Calculated properties

[r²SCAN] Ti7Zn (I4/mmm): avg. Bader charge (Ti) = 0.23 e, avg. Bader charge (Zn) = -1.59 e
[r²SCAN] Ga1 Mn2 Pd5 (Pbam): avg. Bader charge (Mn) = 0.94 e, avg. Bader charge (Pd) = -0.49 e, avg. Bader charge (Ga) = 0.56 e